DFT results

1. Au4SiP8 (I41/a): r2SCAN meta-GGA Au 5d orbital occupancy per atom 9.6, occupied Au 5d band centre relative to the VBM -4.46 eV, Si 3p orbital occupancy per atom 2.5, occupied Si 3p band centre relative to the VBM -5.80 eV, P 3p orbital occupancy per atom 3.6, occupied P 3p band centre relative to the VBM -4.74 eV
2. monoclinic C5H8N4O4 (Cc): DSH calculated lowest direct bandgap 7.478 eV